Calculated properties

| compound | symmetry | theory | energy of mixing from NaBr and LiBr in the Fm-3m structure [meV/atom] |
|---|---|---|---|
| NaLiBr2 | P4/mmm | PBE | 29.99 |